Computed values

Task: estimate the r²SCAN result for Al4Pd2ScCa in Amm2, no. 38.
Answer: bare intraband plasma frequency ħω_p 4.25 eV, minimum unscreened ħω_p over polarizations 3.88 eV, lowest plasmon energy 14.62 eV, quasi-static Q_LSPR (−ε1/ε2) at 633 nm 0.15, solar absorptivity of the opaque material 40 % and visible light transmittance of a 10 nm film 26 %

Q: What does r²SCAN give for PtRh4Ca2B4 in Fmmm, no. 69?
A: The bare intraband plasma frequency ħω_p is 2.47 eV, the minimum unscreened ħω_p over polarizations is 2.08 eV, the quasi-static Q_LSPR (−ε1/ε2) at 633 nm is 0.20, the solar absorptivity of the opaque material is 47 %, the visible light transmittance of a 10 nm film is 28 % and the hyperbolic window width is 0.00 eV.

Q: What does r²SCAN give for Ca2IrGa12 in P4/mmm?
A: The bare intraband plasma frequency ħω_p is 4.93 eV, the minimum unscreened ħω_p over polarizations is 2.59 eV, the lowest plasmon energy is 14.06 eV, the solar absorptivity of the opaque material is 37 %, the visible light transmittance of a 10 nm film is 16 % and the hyperbolic window width is 0.00 eV.

Q: What does r²SCAN give for SrMg3Ag2 in P6/mmm?
A: The bare intraband plasma frequency ħω_p is 5.08 eV, the minimum unscreened ħω_p over polarizations is 4.31 eV, the lowest plasmon energy is 8.85 eV, the quasi-static Q_LSPR (−ε1/ε2) at 633 nm is 1.6, the solar absorptivity of the opaque material is 19 % and the visible light transmittance of a 10 nm film is 39 %.

Task: estimate the r²SCAN result for CuPd2Y2 in Immm, no. 71.
Answer: bare intraband plasma frequency ħω_p 3.62 eV, minimum unscreened ħω_p over polarizations 2.86 eV, lowest plasmon energy 10.15 eV, quasi-static Q_LSPR (−ε1/ε2) at 633 nm 0.24, solar absorptivity of the opaque material 41 % and visible light transmittance of a 10 nm film 33 %

Task: estimate the r²SCAN result for AlCo2Y in Pmma, no. 51.
Answer: bare intraband plasma frequency ħω_p 3.19 eV, minimum unscreened ħω_p over polarizations 2.33 eV, lowest plasmon energy 14.54 eV, solar absorptivity of the opaque material 41 %, visible light transmittance of a 10 nm film 22 % and hyperbolic window width 0.00 eV

Task: estimate the r²SCAN result for AuCuHf2 in P4mm, no. 99.
Answer: bare intraband plasma frequency ħω_p 4.48 eV, minimum unscreened ħω_p over polarizations 3.69 eV, lowest plasmon energy 13.02 eV, solar absorptivity of the opaque material 47 %, visible light transmittance of a 10 nm film 19 % and hyperbolic window width 0.00 eV

Q: What does r²SCAN give for Nb2Se2S in P21/m, no. 11?
A: The bare intraband plasma frequency ħω_p is 1.92 eV, the minimum unscreened ħω_p over polarizations is 1.03 eV, the lowest plasmon energy is 21.09 eV, the solar absorptivity of the opaque material is 59 %, the visible light transmittance of a 10 nm film is 38 % and the hyperbolic window width is 0.00 eV.

Q: What does r²SCAN give for AgCuLa in C2/m, no. 12?
A: The bare intraband plasma frequency ħω_p is 3.79 eV, the minimum unscreened ħω_p over polarizations is 2.95 eV, the lowest plasmon energy is 10.74 eV, the quasi-static Q_LSPR (−ε1/ε2) at 633 nm is 0.45, the solar absorptivity of the opaque material is 39 % and the visible light transmittance of a 10 nm film is 37 %.

Task: estimate the r²SCAN result for GaZr2C in R-3m, no. 166.
Answer: bare intraband plasma frequency ħω_p 4.22 eV, minimum unscreened ħω_p over polarizations 2.77 eV, solar absorptivity of the opaque material 48 %, visible light transmittance of a 10 nm film 26 % and average imaginary part of the interband relative permittivity (800–2500 nm) 22

Task: estimate the r²SCAN result for Ga2Sc in P6/mmm, no. 191.
Answer: bare intraband plasma frequency ħω_p 4.90 eV, minimum unscreened ħω_p over polarizations 4.36 eV, lowest plasmon energy 7.78 eV, solar absorptivity of the opaque material 43 %, visible light transmittance of a 10 nm film 19 % and hyperbolic window width 0.00 eV

Q: What does r²SCAN give for SnCuLi2 in F-43m, no. 216?
A: The bare intraband plasma frequency ħω_p is 6.82 eV, the lowest plasmon energy is 2.26 eV, the above-plasmon transparency window width is 0.50 eV, the quasi-static Q_LSPR (−ε1/ε2) at 633 nm is 4.0, the solar absorptivity of the opaque material is 29 % and the visible light transmittance of a 10 nm film is 88 %.

Q: What does r²SCAN give for In4ZnCa in Cmcm, no. 63?
A: The bare intraband plasma frequency ħω_p is 5.30 eV, the minimum unscreened ħω_p over polarizations is 5.07 eV, the lowest plasmon energy is 11.33 eV, the quasi-static Q_LSPR (−ε1/ε2) at 633 nm is 0.83, the solar absorptivity of the opaque material is 23 % and the visible light transmittance of a 10 nm film is 15 %.

Task: estimate the r²SCAN result for Sc6Ga2CO in P4/mmm.
Answer: bare intraband plasma frequency ħω_p 2.76 eV, minimum unscreened ħω_p over polarizations 2.70 eV, lowest plasmon energy 13.88 eV, solar absorptivity of the opaque material 52 %, visible light transmittance of a 10 nm film 21 % and hyperbolic window width 0.00 eV

Task: estimate the r²SCAN result for Ru4MgY5 in P4/mmm, no. 123.
Answer: bare intraband plasma frequency ħω_p 4.99 eV, lowest plasmon energy 11.53 eV, quasi-static Q_LSPR (−ε1/ε2) at 633 nm 0.28, solar absorptivity of the opaque material 42 %, visible light transmittance of a 10 nm film 37 % and hyperbolic window width 0.00 eV

Task: estimate the r²SCAN result for NiIrZnIn in F-43m.
Answer: bare intraband plasma frequency ħω_p 5.82 eV, lowest plasmon energy 13.27 eV, quasi-static Q_LSPR (−ε1/ε2) at 633 nm 0.26, solar absorptivity of the opaque material 39 %, visible light transmittance of a 10 nm film 28 % and average imaginary part of the interband relative permittivity (800–2500 nm) 24

Q: What does r²SCAN give for Mg4HfPd5 in P4/mmm?
A: The bare intraband plasma frequency ħω_p is 5.95 eV, the minimum unscreened ħω_p over polarizations is 5.87 eV, the lowest plasmon energy is 13.02 eV, the quasi-static Q_LSPR (−ε1/ε2) at 633 nm is 0.95, the solar absorptivity of the opaque material is 28 % and the visible light transmittance of a 10 nm film is 43 %.

Q: What does r²SCAN give for Al2Nb4C in Fd-3m, no. 227?
A: The bare intraband plasma frequency ħω_p is 2.28 eV, the lowest plasmon energy is 18.88 eV, the quasi-static Q_LSPR (−ε1/ε2) at 633 nm is 0.04, the solar absorptivity of the opaque material is 41 %, the visible light transmittance of a 10 nm film is 21 % and the average imaginary part of the interband relative permittivity (800–2500 nm) is 50.

Q: What does r²SCAN give for Ga3Pt4Y2Ge in P-4m2, no. 115?
A: The bare intraband plasma frequency ħω_p is 3.92 eV, the minimum unscreened ħω_p over polarizations is 2.02 eV, the lowest plasmon energy is 14.31 eV, the quasi-static Q_LSPR (−ε1/ε2) at 633 nm is 0.20, the solar absorptivity of the opaque material is 39 % and the visible light transmittance of a 10 nm film is 30 %.

Q: What does r²SCAN give for Ni2Pd4P3 in Amm2?
A: The bare intraband plasma frequency ħω_p is 3.89 eV, the minimum unscreened ħω_p over polarizations is 3.66 eV, the lowest plasmon energy is 18.59 eV, the quasi-static Q_LSPR (−ε1/ε2) at 633 nm is 0.02, the solar absorptivity of the opaque material is 45 % and the visible light transmittance of a 10 nm film is 28 %.

Task: estimate the r²SCAN result for Ag3Pd2Mg4 in P-3m1, no. 164.
Answer: bare intraband plasma frequency ħω_p 7.71 eV, minimum unscreened ħω_p over polarizations 7.62 eV, quasi-static Q_LSPR (−ε1/ε2) at 633 nm 4.8, solar absorptivity of the opaque material 17 %, visible light transmittance of a 10 nm film 60 % and hyperbolic window width 0.00 eV

Q: What does r²SCAN give for Ti3VN4 in Pm-3m?
A: The bare intraband plasma frequency ħω_p is 3.57 eV, the lowest plasmon energy is 12.38 eV, the quasi-static Q_LSPR (−ε1/ε2) at 633 nm is 0.82, the solar absorptivity of the opaque material is 36 %, the visible light transmittance of a 10 nm film is 43 % and the average imaginary part of the interband relative permittivity (800–2500 nm) is 45.

Q: What does r²SCAN give for Au2RhLa in I4/mmm, no. 139?
A: The bare intraband plasma frequency ħω_p is 3.70 eV, the lowest plasmon energy is 11.42 eV, the interband threshold energy Eib is 0.31 eV, the solar absorptivity of the opaque material is 48 %, the visible light transmittance of a 10 nm film is 19 % and the hyperbolic window width is 0.00 eV.

Task: estimate the r²SCAN result for BaRu2Si2 in Fddd.
Answer: bare intraband plasma frequency ħω_p 2.11 eV, minimum unscreened ħω_p over polarizations 1.56 eV, lowest plasmon energy 12.55 eV, solar absorptivity of the opaque material 53 %, visible light transmittance of a 10 nm film 27 % and hyperbolic window width 0.00 eV

Q: What does r²SCAN give for RuScH in Pmma, no. 51?
A: The bare intraband plasma frequency ħω_p is 3.15 eV, the minimum unscreened ħω_p over polarizations is 2.68 eV, the lowest plasmon energy is 14.88 eV, the solar absorptivity of the opaque material is 49 %, the visible light transmittance of a 10 nm film is 24 % and the hyperbolic window width is 0.00 eV.

Task: estimate the r²SCAN result for Zn4LaCa in Immm, no. 71.
Answer: bare intraband plasma frequency ħω_p 3.94 eV, minimum unscreened ħω_p over polarizations 3.36 eV, lowest plasmon energy 3.47 eV, above-plasmon transparency window width 0.00 eV, quasi-static Q_LSPR (−ε1/ε2) at 633 nm 1.0 and solar absorptivity of the opaque material 30 %

Q: What does r²SCAN give for ZnHf6As2 in P-62m, no. 189?
A: The bare intraband plasma frequency ħω_p is 2.94 eV, the minimum unscreened ħω_p over polarizations is 1.95 eV, the lowest plasmon energy is 18.53 eV, the solar absorptivity of the opaque material is 47 %, the visible light transmittance of a 10 nm film is 21 % and the hyperbolic window width is 0.00 eV.

Q: What does r²SCAN give for Al6GaTi2 in C2/m, no. 12?
A: The bare intraband plasma frequency ħω_p is 3.76 eV, the minimum unscreened ħω_p over polarizations is 2.70 eV, the lowest plasmon energy is 16.47 eV, the solar absorptivity of the opaque material is 38 %, the visible light transmittance of a 10 nm film is 15 % and the hyperbolic window width is 0.00 eV.

Q: What does r²SCAN give for Ga4Cu4Pd in I4/mmm, no. 139?
A: The bare intraband plasma frequency ħω_p is 8.07 eV, the minimum unscreened ħω_p over polarizations is 8.01 eV, the lowest plasmon energy is 15.19 eV, the quasi-static Q_LSPR (−ε1/ε2) at 633 nm is 0.91, the solar absorptivity of the opaque material is 24 % and the visible light transmittance of a 10 nm film is 24 %.

Q: What does r²SCAN give for Al4Pt2LaSi in P4/nmm, no. 129?
A: The bare intraband plasma frequency ħω_p is 4.73 eV, the minimum unscreened ħω_p over polarizations is 3.24 eV, the lowest plasmon energy is 15.90 eV, the quasi-static Q_LSPR (−ε1/ε2) at 633 nm is 0.01, the solar absorptivity of the opaque material is 40 % and the visible light transmittance of a 10 nm film is 33 %.

Q: What does r²SCAN give for ZnMg2Ca8 in C2/m, no. 12?
A: The bare intraband plasma frequency ħω_p is 3.06 eV, the minimum unscreened ħω_p over polarizations is 2.95 eV, the lowest plasmon energy is 9.27 eV, the quasi-static Q_LSPR (−ε1/ε2) at 633 nm is 1.5, the solar absorptivity of the opaque material is 29 % and the visible light transmittance of a 10 nm film is 57 %.

Task: estimate the r²SCAN result for Pd5ScP in P4/mmm, no. 123.
Answer: bare intraband plasma frequency ħω_p 3.20 eV, minimum unscreened ħω_p over polarizations 3.05 eV, solar absorptivity of the opaque material 43 %, visible light transmittance of a 10 nm film 16 %, hyperbolic window width 0.00 eV and average imaginary part of the interband relative permittivity (800–2500 nm) 23